formula  space group  method  result
Bi2 Ga1 Sn1  No. 225  LAK  unit-cell volume (16 atoms) 492.0 Å³
Br2 H1 K1  No. 140  AM05  cell volume V 465.8 Å³; number of formula units Z 4